Computed values

At the r2SCAN meta-GGA level, Pd3Pb3Bi4 intermetallic (P4/m, #83) shows a net moment per formula unit of 0.00 μB.
At the r2SCAN meta-GGA level, magnesium iridium hydride (Mg2IrH4) (Imm2, #44) shows a total spin moment of 0.00 μB per formula unit.
According to r2SCAN+U, MnV5(PO4)6 (P1) has a magnetic moment of 10.00 μB per formula unit.
At the r2SCAN meta-GGA level, Zr4InC3 (R-3m) shows a total magnetic moment of 0.00 μB/formula unit.
According to PBE+D3, CsCl-type NiTi has a magnetic moment of 0.00 μB per formula unit.
According to r2SCAN meta-GGA, V12Al3Ge (Pmmm) has a total magnetic moment per formula unit of 0.00 μB.
At the r2SCAN+rVV10 level, ClGa3MgOS4 (P-3m1, #164) shows a total magnetic moment per formula unit of 0.00 μB.
At the DFT (PBEsol) level, vanadium selenide (V2Se5) (Pmmn, #59) (remark: another spin order may be lower) shows a net moment of 0.83 μB per formula unit.
At the DFT (PBEsol) level, Mn3Si2 (R-3m) (remark: another spin order may be lower) shows a net moment of 2.94 μB per formula unit.
At the r2SCAN meta-GGA level, calcium nickel arsenide (CaNi5As3) (Cmcm, #63) shows a total spin moment of 0.00 μB/formula unit.
At the r2SCAN meta-GGA level, GeO (P212121) shows a net magnetic moment per formula unit of 0.00 μB.
At the optB86b-vdW level, Na5Bi4Te (Pmmm) shows a net magnetic moment per formula unit of 0.00 μB.
At the DFT-LDA level, cobalt molybdenum silicide (CoMoSi4) (Cmmm, #65) shows a magnetic moment of 0.00 μB/formula unit.
At the r2SCAN meta-GGA level, calcium ruthenium oxide (Ca2RuO4) (Pbam, #55) shows a net moment of 0.00 μB/formula unit.
According to DFT (PBE), vanadium hafnium molybdenum selenide (V2HfMoSe8) (Cmmm, #65) (remark: another spin order may be lower) has a total spin moment of 3.03 μB per formula unit.
According to r2SCAN meta-GGA, Mn2NiSn intermetallic (F-43m, #216) (remark: not the ground state) has a total magnetic moment per formula unit of 8.41 μB.